Calculated properties

formula; symmetry; theory; remark; total spin moment [μB per formula unit]
K2CaCo2F8; R-3m; r2SCAN; another spin order may be lower; 6.01